Calculated properties

compound	space group	system	functional	substitution energy E<sub>sub</sub> [eV]
Mg2La3Ag	P4/mmm	Au substituting for Ag, 1 in 4	PET-OMAD-S (machine-learned potential)	-1.10